Simulation summary

With DFT (r2SCAN), we obtain for Nb6AsSeS6 (P-6) a magnetic moment per formula unit of 0.00 μB.